Calculated properties

- CaAu3Ga4 (P4/mmm): r²SCAN ΔE$_{hull}$ 9 meV/atom, cohesive energy of the solid 3.42 eV/atom, density of states at the Fermi level 0.34 per eV per atom, γ$_{band}$ 6.32 mJ/(mol K²), density ρ 9.48 g/cm³, formation energy per atom including spin-orbit coupling -0.478 eV/atom
- Ag$_{5}$Au$_{4}$Zn$_{4}$ (I4/m, #87): r²SCAN ΔE$_{hull}$ 55 meV/atom, cohesive energy of the solid 2.71 eV/atom, density of states at the Fermi level 0.25 per eV per atom, γ$_{band}$ 7.7 mJ/(mol K²), density ρ 12.43 g/cm³, formation energy per atom including spin-orbit coupling -0.103 eV/atom
- As$_{2}$PZr$_{3}$ (P-3m1, #164): r²SCAN ΔE$_{hull}$ 88 meV/atom, cohesive energy of the solid 5.72 eV/atom, density of states at the Fermi level 0.49 per eV per atom, γ$_{band}$ 6.90 mJ/(mol K²), density ρ 6.38 g/cm³
- Ba6SrCa5 (C2/m): r²SCAN ΔE$_{hull}$ 48 meV/atom, cohesive energy of the solid 2.00 eV/atom, density of states at the Fermi level 0.89 per eV per atom, γ$_{band}$ 25.1 mJ/(mol K²), density ρ 2.77 g/cm³
- NbSi$_{2}$TiY$_{2}$ (P-4m2, #115): r²SCAN ΔE$_{hull}$ 8 meV/atom, cohesive energy of the solid 5.50 eV/atom, density of states at the Fermi level 0.52 per eV per atom, γ$_{band}$ 7.38 mJ/(mol K²), density ρ 5.02 g/cm³
- Au$_{2}$BiZn$_{2}$ (I4/mmm, #139): r²SCAN ΔE$_{hull}$ 82 meV/atom, cohesive energy of the solid 2.52 eV/atom, density of states at the Fermi level 0.35 per eV per atom, γ$_{band}$ 4.15 mJ/(mol K²), density ρ 12.47 g/cm³, formation energy per atom including spin-orbit coupling -0.100 eV/atom
- Ba$_{2}$HfS$_{6}$V (Fm-3m, #225): r²SCAN ΔE$_{hull}$ 99 meV/atom, cohesive energy of the solid 5.09 eV/atom, density of states at the Fermi level 0.62 per eV per atom, γ$_{band}$ 14.5 mJ/(mol K²), density ρ 5.02 g/cm³, formation energy per atom including spin-orbit coupling -1.809 eV/atom
- Ba$_{6}$Cu$_{2}$Sn$_{7}$ (C2/m, #12): r²SCAN ΔE$_{hull}$ 91 meV/atom, cohesive energy of the solid 3.47 eV/atom, density of states at the Fermi level 0.61 per eV per atom, γ$_{band}$ 21.6 mJ/(mol K²), density ρ 5.87 g/cm³, formation energy per atom including spin-orbit coupling -0.616 eV/atom
- CoIr6Ga5 (Immm): r²SCAN ΔE$_{hull}$ 0.0 meV/atom, cohesive energy of the solid 5.52 eV/atom, density of states at the Fermi level 0.15 per eV per atom, γ$_{band}$ 4.2 mJ/(mol K²), density ρ 15.81 g/cm³, formation energy per atom including spin-orbit coupling -0.353 eV/atom
- Zr6AgBi2 (P-62m): r²SCAN ΔE$_{hull}$ 23 meV/atom, cohesive energy of the solid 4.91 eV/atom, density of states at the Fermi level 0.76 per eV per atom, γ$_{band}$ 16.11 mJ/(mol K²), density ρ 8.56 g/cm³, formation energy per atom including spin-orbit coupling -0.266 eV/atom
- CrPd$_{5}$ (P-62m, #189): r²SCAN ΔE$_{hull}$ 37 meV/atom, cohesive energy of the solid 4.07 eV/atom, density of states at the Fermi level 1.35 per eV per atom, γ$_{band}$ 19.08 mJ/(mol K²), density ρ 10.88 g/cm³
- Ru$_{4}$SnTi$_{3}$ (Pmmm, #47): r²SCAN ΔE$_{hull}$ 46 meV/atom, cohesive energy of the solid 6.01 eV/atom, density of states at the Fermi level 0.13 per eV per atom, γ$_{band}$ 2.40 mJ/(mol K²), density ρ 9.28 g/cm³, formation energy per atom including spin-orbit coupling -0.695 eV/atom
- CaSc2Pd2 (P4/mbm): r²SCAN ΔE$_{hull}$ 100 meV/atom, cohesive energy of the solid 4.30 eV/atom, density of states at the Fermi level 0.76 per eV per atom, γ$_{band}$ 8.95 mJ/(mol K²), density ρ 5.37 g/cm³
- Cu$_{2}$La$_{3}$Ni (Pnma, #62): r²SCAN ΔE$_{hull}$ 36 meV/atom, cohesive energy of the solid 4.21 eV/atom, density of states at the Fermi level 0.92 per eV per atom, γ$_{band}$ 13.02 mJ/(mol K²), density ρ 6.80 g/cm³
- MgMnAu2 (Fm-3m): r²SCAN ΔE$_{hull}$ 23 meV/atom, cohesive energy of the solid 3.40 eV/atom, density of states at the Fermi level 0.35 per eV per atom, γ$_{band}$ 3.36 mJ/(mol K²), density ρ 11.6 g/cm³, formation energy per atom including spin-orbit coupling -0.468 eV/atom
- Ni$_{2}$PtSc$_{8}$ (C2/m, #12): r²SCAN ΔE$_{hull}$ 2 meV/atom, cohesive energy of the solid 4.76 eV/atom, density of states at the Fermi level 0.67 per eV per atom, γ$_{band}$ 17.4 mJ/(mol K²), density ρ 5.10 g/cm³, formation energy per atom including spin-orbit coupling -0.470 eV/atom
- As$_{2}$Si$_{2}$Y$_{5}$ (Cmce, #64): r²SCAN ΔE$_{hull}$ 34 meV/atom, cohesive energy of the solid 5.19 eV/atom, density of states at the Fermi level 0.71 per eV per atom, γ$_{band}$ 14.94 mJ/(mol K²), density ρ 5.09 g/cm³
- AlGa$_{4}$In (C2/m, #12): r²SCAN ΔE$_{hull}$ 110 meV/atom, cohesive energy of the solid 2.78 eV/atom, density of states at the Fermi level 0.36 per eV per atom, γ$_{band}$ 5.16 mJ/(mol K²), density ρ 5.86 g/cm³
- BiP$_{2}$Zr$_{5}$ (I4/mcm, #140): r²SCAN ΔE$_{hull}$ 0.0 meV/atom, cohesive energy of the solid 5.76 eV/atom, density of states at the Fermi level 0.48 per eV per atom, γ$_{band}$ 8.96 mJ/(mol K²), density ρ 7.57 g/cm³, formation energy per atom including spin-orbit coupling -1.055 eV/atom
- Fe$_{2}$NZr$_{6}$ (P2$_{1}$/c, #14): r²SCAN ΔE$_{hull}$ 100 meV/atom, cohesive energy of the solid 5.79 eV/atom, density of states at the Fermi level 0.69 per eV per atom, γ$_{band}$ 14.58 mJ/(mol K²), density ρ 6.79 g/cm³
- Ga$_{4}$Ta$_{3}$Zr$_{2}$ (P2$_{1}$/c, #14): r²SCAN ΔE$_{hull}$ 0.0 meV/atom, cohesive energy of the solid 5.71 eV/atom, density of states at the Fermi level 0.49 per eV per atom, γ$_{band}$ 10.44 mJ/(mol K²), density ρ 10.5 g/cm³, formation energy per atom including spin-orbit coupling -0.535 eV/atom
- RbCuRu2O8 (R-3): r²SCAN ΔE$_{hull}$ 60 meV/atom, cohesive energy of the solid 4.32 eV/atom, density of states at the Fermi level 0.25 per eV per atom, γ$_{band}$ 7.2 mJ/(mol K²), density ρ 4.31 g/cm³
- Mg13Mn (C2/m): r²SCAN ΔE$_{hull}$ 35 meV/atom, cohesive energy of the solid 1.79 eV/atom, density of states at the Fermi level 0.40 per eV per atom, γ$_{band}$ 13.3 mJ/(mol K²), density ρ 1.98 g/cm³
- Cu$_{2}$Te$_{3}$V (P2$_{1}$/m, #11): r2SCAN+rVV10 ΔE$_{hull}$ 53 meV/atom, cohesive energy of the solid 3.72 eV/atom, density of states at the Fermi level 0.36 per eV per atom, γ$_{band}$ 5.10 mJ/(mol K²), density ρ 6.55 g/cm³, formation energy per atom including spin-orbit coupling -0.263 eV/atom